Simulation summary

Within hybrid DFT (HSE06), monoclinic C14H14S2 [P21/c, monoclinic] is found to have a theoretical band gap of 4.23 eV.
Within hybrid DFT (HSE06), tetragonal LiBC [I41md, tetragonal] is found to have a theoretical band gap of 0.00 eV.
monoclinic hafnium titanium oxide HfTiO [P2/m, monoclinic] was studied in LAK, where its theoretical band gap equals 0.00 eV.
Within PBE0, monoclinic magnesium zinc chloride MgZn2Cl6 [C2/m, monoclinic] ((001)-plane biaxial strain: -2.25%, cell clamped out of plane) is found to have a theoretical band gap of 6.76 eV.